Computed values

formula & symmetry & case & functional & remark & result \\
\hline
C$_{16}$H$_{10}$Cl$_{4}$O$_{6}$Zn & P$\bar{1}$ & - & r²SCAN+rVV10 & - & electron effective mass 7.10 mₑ \\
LaRu$_{2}$Al$_{2}$B & P4/mmm & - & r2SCAN & - & one-dimensional r.m.s. amplitude of vibration of lanthanum atoms at 298 K 0.075 Å; one-dimensional r.m.s. amplitude of vibration of ruthenium atoms at 298 K 0.059 Å; one-dimensional r.m.s. amplitude of vibration of aluminum atoms at 298 K 0.072 Å; one-dimensional r.m.s. amplitude of vibration of boron atoms at 298 K 0.074 Å \\
Y$_{3}$PdAg$_{2}$ & P4/mmm & - & PET-MAD-S 1.6 (machine-learned potential) & without LO-TO splitting & highest phonon wavenumber at q = 0 (without LO–TO splitting) 158 cm⁻¹ \\
YNiGa$_{6}$ & P4/mmm & - & r2SCAN & - & interband contribution to ε$_{2}$ at 3 eV 19; interband contribution to ε$_{2}$ at 5 eV 8.4 \\
Ga$_{5}$PBi$_{2}$Sb$_{2}$ & R3m & - & PET-OMAD-S (machine-learned potential) & - & lowest optical-branch frequency at the BZ center (negative for an imaginary mode) 24.57 cm⁻¹ \\
RbPuF$_{6}$ & R$\bar{3}$ & - & r²SCAN shifted to the HSE06 gap & - & ordinary index n$_{o}$ at 589 nm (E ⊥ c) 1.57; c-axis refractive index at 589 nm 1.60 \\
K$_{2}$AgFeF$_{6}$ & Fm$\bar{3}$m & - & r²SCAN+U shifted to the HSE06 gap & - & refractive index n (λ → ∞) 1.55; high-frequency relative permittivity 2.42; real refractive index (589 nm) 1.58; V$_{d}$ 24; energy at which direct absorption first reaches 1 per micrometre 4.22 eV; calculated absorption onset energy minus bandgap 0.92 eV \\
WRh4Ir2 & C2/m & - & r2SCAN & - & orbital-resolved DOS at E$_{F}$ for W 5d (eV⁻¹ per W atom) 0.51; orbital-resolved DOS at E$_{F}$ for Rh 4d (eV⁻¹ per Rh atom) 0.92; orbital-resolved DOS at E$_{F}$ for Ir 5d (eV⁻¹ per Ir atom) 0.77 \\
Mg3 N4 Pb1 Sr1 & Cm & uniaxial [001] strain of -1.5% & r2SCAN & - & harmonic mean of the directional hole effective masses 2.165 mₑ; E$_{strain}$ 1.821 meV/atom; stress along the uniaxial loading direction (positive for tension) -2.367 GPa \\
rhombohedral Bi$_{2}$Te$_{3}$(0001) on top of orthorhombic MoO$_{3}$(100) & - & - & r²SCAN+rVV10 with HSE06 band edges & - & valence band offset E$_{v}$(Bi$_{2}$Te$_{3}$) − E$_{v}$(MoO$_{3}$) 2.84 eV \\
Ca$_{2}$Pd$_{3}$AgSb$_{4}$ & P$\bar{4}$m2 & neutral Ca-on-Pd antisite defect (5-fold site), simulation box of 30 atoms & r2SCAN & - & electronic density of states near the Fermi level (within about 0.4 eV) 0.392 states/eV per atom \\
Tl$_{2}$IF & Pnma & - & r²SCAN+rVV10 & - & mean Tl Bader volume 29.0 Å3; mean I Bader volume 45.3 Å3; mean F Bader volume 14.5 Å3 \\